BaBPO<sub>5</sub> (space group P3<sub>2</sub>21, #154), vacant barium site
functional: r2SCAN with HSE06 band edges
emission linewidth at 300 K for electron capture by the -1 charge state: 0.83 eV

MgCu<sub>6</sub>Al<sub>8</sub> (space group R-3, #148)
functional: r2SCAN
intraband plasma frequency: 5.20 eV
√⟨v_F²⟩: 7.88 ×10⁵ m/s
ρλ: 15.8 ×10⁻¹⁶ Ω m²
minimum unscreened plasma frequency: 5.17 eV
maximum plasma frequency: 5.22 eV
ρλ along the most favorable axis: 14.8 ×10⁻¹⁶ Ω m²

MgCdZnO3 (space group P3m1), -1% biaxial strain in the (0001) plane
functional: r2SCAN
atomic volume: 13.1 A^3/atom

Bi<sub>2</sub>GeO<sub>5</sub> (space group Cmc2<sub>1</sub>, #36)
functional: r2SCAN
elastic constant C<sub>44</sub>: 41.7 GPa
elastic constant C<sub>55</sub>: 42.4 GPa
elastic constant C<sub>66</sub>: 56.8 GPa

Zr5TiRh6 (space group C2/m)
functional: r2SCAN
average interband ε₂ between 800 and 2500 nm: 35

WSe2 (space group P63mc), electrons
functional: HSE06 + SOC
Seebeck coefficient at 600 K and a carrier concentration of 1e+18 cm⁻³: -661 uV/K
Seebeck coefficient at 600 K and a carrier concentration of 1e+19 cm⁻³: -463 uV/K
Seebeck coefficient at 600 K and a carrier concentration of 1e+20 cm⁻³: -270 uV/K
Seebeck coefficient at 600 K and a carrier concentration of 1e+21 cm⁻³: -124 uV/K

Cr<sub>4</sub>Co<sub>8</sub>Al<sub>3</sub>Ge (space group R-3m, #166)
functional: r2SCAN
4s orbital population per Ge atom (occupied states): 1.4
normalized first moment of the occupied Ge 4s projected density of states about E<sub>F</sub>: -9.95 eV
4p orbital population per Ge atom (occupied states): 3.2
normalized first moment of the occupied Ge 4p projected density of states about E<sub>F</sub>: -4.52 eV

Tl<sub>2</sub>NpSnS<sub>4</sub> (space group P2/m, #10)
functional: r2SCAN+rVV10
atomic volume: 26.6 A^3/atom

La<sub>3</sub>SbAs<sub>2</sub> (space group Immm, #71)
functional: r2SCAN+rVV10
electronic density of states at the Fermi level N(E<sub>F</sub>): 0.048 per eV per atom

Rb<sub>2</sub>K<sub>2</sub>OI<sub>2</sub> (space group I4/mmm, #139), self-trapped hole polaron
functional: r2SCAN+rVV10
stabilisation energy of the self-trapped state: 0.33 eV

Ga<sub>2</sub>AlP<sub>2</sub>As (space group P-3m1, #164), pressurized to 4.5 GPa
functional: PBEsol
remark: without LO-TO splitting
ω<sub>max</sub>(Γ): 299 1/cm

In<sub>2</sub>Te (space group C2/m, #12)
functional: PBEsol
N(E) within ~0.2 eV of E<sub>F</sub>: 0.241 states/eV per atom